First-principles data

Within the Boltzmann equation for a metal (r²SCAN, scaled by Ziman's formula, with PBEsol's spin-orbit correction), Pt3Ag5 (space group R-3m) is found to have a Ziman resistivity ρ_e-ph at T = 77 K (r²SCAN plus SOC correction, if any) of 1.58 μΩ cm.
Within r²SCAN+rVV10, RbBeI3 (space group C2/m) is found to have a hole effective mass at 18 degrees from the crystallographic a direction of 0.74 m_e, a m_h* along b of 2.4 m_e and a valence-band hole effective mass at an angle of 18° to the reciprocal axis c* of 8.2 m_e.
A V_K center in KNb3O8 (space group Cmcm) was studied in r²SCAN with HSE06 band edges (remark: further charges may be stable), where its emission bandwidth at room temperature for electron capture by a center of charge 0 equals 0.69 eV.
Within DFT (PBEsol), SrRuTeO6 (space group P312) (remark: without LO-TO splitting) is found to have a top zone-centre optical mode of 660 cm⁻¹.
Within r2SCAN meta-GGA, HfZrAs2Te2 (space group Imm2) is found to have a d_NN(As–As) of 2.48 angstrom, a minimum Hf–As interatomic distance of 2.79 angstrom, a minimum Zr–As interatomic distance of 2.81 angstrom, a minimum Hf–Te interatomic distance of 2.94 angstrom and a minimum Zr–Te interatomic distance of 2.97 angstrom.
Nd(NH2SO3)3·2H2O (space group P-1) was studied in r²SCAN+rVV10, where its elastic stiffness constant C45 equals -2.5 GPa, its elastic stiffness constant C46 equals 0.6 GPa and its elastic stiffness constant C56 equals -5.1 GPa.
Within r2SCAN meta-GGA, Lu2Pt (space group Pnma) is found to have a volume-specific absorption cross-section σ_abs/V of a small sphere in H₂O (400–700 nm) of 20 μm²/μm³ and a volume-specific absorption cross-section σ_abs/V of a small sphere in H₂O (700–1350 nm) of 7.8 μm²/μm³.
Within r2SCAN meta-GGA, La2Bi4O9 (space group P-3c1) is found to have a distance to the convex hull of 111 meV/atom, a cohesive energy of 4.87 eV atom⁻¹, a density of 8.31 g/cm3 and a ΔE_f with SOC of -1.910 eV atom⁻¹.